r2SCAN run on Sc2HfNbO (No. 123) finished: Sc 3d partial density of states at the Fermi level per eV per Sc atom = 0.37, Hf 5d partial density of states at the Fermi level per eV per Hf atom = 0.45, Nb 4d partial density of states at the Fermi level per eV per Nb atom = 1.23, O 2p partial density of states at the Fermi level per eV per O atom = 0.009
r2SCAN run on RuIrPd2 (No. 160) finished: Ru 4d partial density of states at the Fermi level per eV per Ru atom = 1.55, Ir 5d partial density of states at the Fermi level per eV per Ir atom = 1.12, Pd 4d partial density of states at the Fermi level per eV per Pd atom = 0.86
r2SCAN run on Y3AgAl2 (No. 123) finished: Y 4d partial density of states at the Fermi level per eV per Y atom = 0.86, Ag 4d partial density of states at the Fermi level per eV per Ag atom = 0.093, Al 3p partial density of states at the Fermi level per eV per Al atom = 0.27
r2SCAN run on TaPd2Pt8 (No. 12) finished: Ta 5d partial density of states at the Fermi level per eV per Ta atom = 0.25, Pd 4d partial density of states at the Fermi level per eV per Pd atom = 0.97, Pt 5d partial density of states at the Fermi level per eV per Pt atom = 1.04
r2SCAN run on Dy2Al3Ge4 (No. 64) finished: Dy 5d partial density of states at the Fermi level per eV per Dy atom = 0.34, Al 3p partial density of states at the Fermi level per eV per Al atom = 0.10, Ge 4s partial density of states at the Fermi level per eV per Ge atom = 0.033, Ge 4p partial density of states at the Fermi level per eV per Ge atom = 0.14
r2SCAN run on Ba2GaSi (Amm2) finished: Ba 5d partial density of states at the Fermi level per eV per Ba atom = 0.52, Ga 4s partial density of states at the Fermi level per eV per Ga atom = 0.018, Ga 4p partial density of states at the Fermi level per eV per Ga atom = 0.59, Si 3p partial density of states at the Fermi level per eV per Si atom = 0.16
r2SCAN run on IrPd2In3 (Cmmm) finished: Ir 5d partial density of states at the Fermi level per eV per Ir atom = 0.87, Pd 4d partial density of states at the Fermi level per eV per Pd atom = 0.25, In 5s partial density of states at the Fermi level per eV per In atom = 0.059, In 5p partial density of states at the Fermi level per eV per In atom = 0.28
r2SCAN run on Y2Zn3Ga (No. 25) finished: Y 4d partial density of states at the Fermi level per eV per Y atom = 1.15, Zn 3d partial density of states at the Fermi level per eV per Zn atom = 0.016, Ga 4s partial density of states at the Fermi level per eV per Ga atom = 0.013, Ga 4p partial density of states at the Fermi level per eV per Ga atom = 0.33